{"formula": "Sn2IrLiO6", "sg": "R3", "xc": "r2SCAN meta-GGA", "C33 [GPa]": 195.8, "C44 [GPa]": 88.15, "Poisson's ratio (Hill)": 0.290, "longitudinal wave velocity of the polycrystalline aggregate [km s⁻¹]": 5.627, "polycrystalline transverse sound velocity [km s⁻¹]": 3.058, "Debye temperature Θ_D from the average sound velocity [K]": 452.8}
{"formula": "antifluorite SnMg2", "sg": "Fm-3m", "experiment": "C44 36.6 GPa (300 K)", "xc": "HSEsol", "C33 [GPa]": 89.2, "C44 [GPa]": 38.9, "C66 [GPa]": 38.9}
{"formula": "Ni3PdSi2", "sg": "P4mm", "xc": "DFT (PBEsol)", "C33 [GPa]": 370.0, "C44 [GPa]": 62.63, "Drude ħω_p (rms average over x, y and z) [eV]": 3.429, "ħω_p,ab [eV]": 3.547, "unscreened plasma frequency along c [eV]": 3.181, "bulk resistivity × MFP, directional mean [10⁻¹⁶ Ω m²]": 25.55}
{"formula": "Lu2HfN3", "sg": "P-3m1", "xc": "HSE06 hybrid DFT", "C33 [GPa]": 436.2, "C44 [GPa]": 175.4, "Poisson's ratio (Hill)": 0.190, "longitudinal wave velocity of the polycrystalline aggregate [km s⁻¹]": 5.970, "polycrystalline transverse sound velocity [km s⁻¹]": 3.694, "Debye temperature Θ_D from the average sound velocity [K]": 520.5}